{"compound": "KMg2InSe2S2", "space_group": "Fmm2", "method": "LDA", "cell volume V [Å³]": 832.8, "number of atoms in the cell": 32}
{"compound": "Ca2SnO4", "space_group": "Pbam, No. 55", "method": "r2SCAN", "cell volume V [Å³]": 182.1, "number of atoms in the cell": 14, "volume per atom [Å³]": 13.01}